DFT results

Cd2 Cs1 O1 Rb1 Se2 (space group P-1, #2)
functional: mBEEF
remark: doubtful: it includes the strain energy of another functional's geometry
energy relative to the composition-weighted average of Cs2Cd2OSe2 and Rb2Cd2OSe2 in their C2/m forms: 3.063 meV atom⁻¹